DFT results

crystal & space group & theory & result \\
\hline
CsICl6 & R-3m & GGA-PBEsol & volume of the conventional unit cell (hexagonal axes, Z = 3) 768.6 Å³ \\
ZnNa$_2$SiO$_4$ & C222$_1$ & MACE-MPA-0 (machine-learned potential) & volume of the unit cell 426.8 Å³; number of atoms in the cell 32 \\
AlInCu$_2$Ni$_2$Ti$_2$ & P-4m2 & r2SCAN+rVV10 & unit cell volume (8 atoms) 108.0 Å³; volume per atom 13.50 Å³ \\
ZrBi$_2$CaS$_6$ & P-3m1 & r²SCAN & conventional cell volume (10 atoms) 257.6 Å³; volume per atom 25.76 Å³ \\
Pt4AgZn5 & P4/mmm & GGA-PBEsol & unit cell volume (Z = 1) 142.2 Å³; volume per atom 14.22 Å³ \\
Pt$_3$CaP & I4mm & r2SCAN+SOC & unit cell volume 173.5 Å³; number of atoms in the cell 10 \\
Ti$_3$SeS$_2$ & P-6m2 & GGA-PBE & cell volume V (6 atoms) 93.85 Å³ \\
In$_{2}$GaAlO$_{6}$ & No. 8 & LDA & unit cell volume 219.3 Å³; number of atoms in the cell 20; volume per atom 10.97 Å³ \\